According to HSE12, HfRh2Fe [P4/mmm] (remark: not the ground state; doubtful: the cell isn't fully relaxed) has a volume of the unit cell of 61.16 Å³ and a number of atoms in the cell of 4.